Calculated properties

C14H10BrNO2 (Cc) by r2SCAN+rVV10 -> hole mass (at 6° from [10−1]) 9.7 m_e
Na₂PtBr₆ (sodium hexabromoplatinate(IV)) (R3̄) by r2SCAN+rVV10 -> hole mass (in the ab plane) 5.1 m_e, hole mass (along c) 5.9 m_e
Sm2(C4O4)3·4H2O (P21/c) by r2SCAN+rVV10 -> hole mass (at 9° from [10−1]) 11 m_e, hole mass (along b) 12 m_e, hole mass (at 10° from [101]) 27 m_e
FrGa(SeO4)2 (C2/m) by r2SCAN -> hole mass (along b) 1.6 m_e, hole mass (along a) 9.3 m_e
K3AsBr6 (P21/c) by r2SCAN+rVV10 -> hole mass (at 8° from the normal to the ab plane) 4.2 m_e, hole mass (at 8° from a) 5.9 m_e, hole mass (along b) 7.7 m_e
UInTl₂I₆ (R3) by r2SCAN+U -> hole mass (in the ab plane) 4.1 m_e, hole mass (along c) 7.0 m_e
Y₃CeK₃Se₈ (R3̄m) by r2SCAN+rVV10 -> hole mass (in the ab plane) 0.79 m_e, hole mass (along c) 9.9 m_e
RhYLa₂O₆ (P2₁/c) by r2SCAN -> hole mass (at 5° from the normal to the ab plane) 3.6 m_e, hole mass (along b) 3.7 m_e, hole mass (at 5° from a) 4.6 m_e
CsNbBr₆ (cesium hexabromoniobate(V)) (C2/c) by r2SCAN+rVV10 -> hole mass (along a) 1.8 m_e, hole mass (along b) 5.3 m_e, hole mass (normal to the ab plane) 7.5 m_e
C₁₁H₁₂O₂ (P1̄) by r2SCAN+rVV10 -> hole mass (at 9° from the normal to the ab plane) 2.5 m_e, hole mass (at 6° from [110]) 4.0 m_e, hole mass (at 8° from [1−10]) 9.3 m_e
Li₃ZnCO₇P (P2₁) by r2SCAN -> hole mass (along b) 0.87 m_e, hole mass (at 2° from a) 6.6 m_e, hole mass (at 2° from the normal to the ab plane) 12 m_e
TlPO₃ (thallium metaphosphate) (P2₁/c) by r2SCAN -> hole mass (at 2° from a) 2.8 m_e, hole mass (at 2° from the normal to the ab plane) 3.2 m_e, hole mass (along b) 13 m_e
Bi₂AcLi₂Na (P3̄m1) by r2SCAN+rVV10 -> hole mass (in the ab plane) 0.94 m_e, hole mass (along c) 0.12 m_e
Na₂FrBS₃ (Pmmn) by r2SCAN+rVV10 -> hole mass (along a) 0.78 m_e, hole mass (along c) 1.4 m_e, hole mass (along b) 11 m_e
Mn₃P₄O₁₄ (P1) by r2SCAN+U -> hole mass (at 7° from the normal to the ac plane) 4.1 m_e, hole mass (at 4° from c) 9.5 m_e
FeCdTl₂Cl₆ (P4mm) by r2SCAN+U+rVV10 -> hole mass (in the ab plane) 15 m_e, hole mass (along c) 16 m_e
HgMnS₄C₄N₄ (I4̄) by r2SCAN -> hole mass (in the ab plane) 14 m_e, hole mass (along c) 5.0 m_e
PbPdB₂O₆ (R3̄) by r2SCAN -> hole mass (in the ab plane) 1.9 m_e, hole mass (along c) 2.8 m_e
C₁₄H₁₂Cl₂Cu₂N₆ (C2/c) by r2SCAN+rVV10 -> hole mass (at 2° from [10−1]) 24 m_e, hole mass (at 28° from the normal to the bc plane) 32 m_e
ScCuTeO₆ (P4₂nm) by r2SCAN -> hole mass (in the ab plane) 1.8 m_e, hole mass (along c) 2.1 m_e
RuBr4 (P2/m) by r2SCAN+rVV10 -> hole mass (along b) 3.0 m_e, hole mass (at 4° from [101]) 5.8 m_e, hole mass (at 7° from [10−1]) 9.5 m_e
NaIn2PaBr8 (P2/m) by r2SCAN+rVV10 -> hole mass (at 5° from the normal to the ab plane) 0.99 m_e, hole mass (at 5° from a) 1.5 m_e, hole mass (along b) 2.1 m_e
Pb₂BrF₃ (C2/m) by r2SCAN -> hole mass (along b) 3.3 m_e, hole mass (at 10° from the normal to the bc plane) 5.2 m_e, hole mass (at 10° from c) 6.6 m_e
ZrCs₂Te₃O₁₂ (R3̄m) by r2SCAN -> hole mass (in the ab plane) 6.0 m_e, hole mass (along c) 1.4 m_e
K3Fe(CN)6 (P21/c) by r2SCAN -> hole mass (along a) 42 m_e
C₇H₁₄O₆ (C2) by r2SCAN+rVV10 -> hole mass (at 10° from the normal to the ab plane) 21 m_e, hole mass (at 10° from a) 47 m_e
ZrPbAg₂Cl₈ (P1̄) by r2SCAN+rVV10 -> hole mass (at 15° from [1−10]) 1.1 m_e, hole mass (at 21° from the normal to the ab plane) 1.9 m_e, hole mass (at 16° from [110]) 42 m_e
SrLiSeCl (R3̄m) by r2SCAN+rVV10 -> hole mass (in the ab plane) 1.4 m_e
C₁₂H₁₆Cl₂N₄O₅ (P1̄) by r2SCAN+rVV10 -> hole mass (at 5° from the normal to the ac plane) 2.2 m_e, hole mass (at 23° from [101]) 11 m_e, hole mass (at 6° from [10−1]) 42 m_e
NbCa₂N₃ (Cmce) by r2SCAN -> hole mass (along a) 0.39 m_e, hole mass (along c) 1.5 m_e, hole mass (along b) 42 m_e
RbNiCl3 (P63/mmc) by r2SCAN+U -> hole mass (in the ab plane) 4.1 m_e, hole mass (along c) 5.5 m_e
Li₃MnFe₂B₃O₉ (P1) by r2SCAN+U -> hole mass (along a) 26 m_e